First-principles data

## SnIn2 (Fm-3m)
DFT (r2SCAN) results
volume: 31 Å³/atom

## CsPr(SO4)2 (Pnna)
DFT (r2SCAN) results
remark: 4f levels left out
calculated band gap: 6.1 eV

## Mo4W3V (Pmmm)
DFT (r2SCAN) results
mean Bader charge (V): 0.78 e
mean Bader charge (W): -0.13 e
mean Bader charge (Mo): -0.10 e

## Zn3La4Si5 (P-6m2)
DFT (r2SCAN) results
mean interband ε2 from 800 to 2500 nm: 27

## Tc7Al (P-6m2), no spin
DFT (r2SCAN) results
formation energy: -0.1 eV/atom

## Sn3Co2Te3 (R-3)
hybrid DFT (HSE06) results
calculated least direct gap: 1.09 eV

## InGa6AlN8 (P-42m)
DFT (r2SCAN) results
lowest optical phonon at the zone centre (negative if imaginary): 128.4 cm⁻¹
mean lattice thermal conductivity at 300 K: 71.28 W/(m K)
lattice thermal conductivity across the c axis at 300 K: 75.18 W/(m K)
lattice thermal conductivity along the c axis at 300 K: 63.50 W/(m K)
mean lattice thermal conductivity at 300 K with a single isotope of each element: 75.20 W/(m K)

## MoNbTiSi (P4mm)
DFT (PBEsol) results
elastic constant C13: 129.3 GPa
elastic constant C33: 341.4 GPa
elastic constant C44: 92.51 GPa
Drude plasma energy (mean over directions): 4.470 eV
Drude plasma energy (in the basal plane): 4.667 eV
Drude plasma energy (along c): 4.049 eV